Computed values

IrSb3 [Im-3]; rVV10; cell volume: 857.6 Å³; number of formula units Z: 8; volume per atom: 26.80 Å³
ordered Cd$_{0.5}$Zn$_{0.5}$O [Cmmm, No. 65]; PBEsol+U; unit cell volume: 233.6 Å³; number of atoms in the cell: 16; volume per atom: 14.60 Å³
stishovite (O$_{2}$Si); PET-OMat-S (machine-learned potential); unit cell volume: 48.27 Å³; number of formula units Z: 2; volume per atom: 8.046 Å³
BaPt4Sb6 [C2/c]; r2SCAN+rVV10; unit cell volume (Z = 4): 1080 Å³